Simulation summary

InGaZnO4 (P2/m), Hf on In's site next to Zn on Ga's site, an ordered alloy by DFT (r2SCAN) => donor level (+/0) above Ev -0.09 eV